- Zr2As2S (space group P-3m1): r2SCAN+rVV10 unit cell volume (5 atoms) 116.6 Å³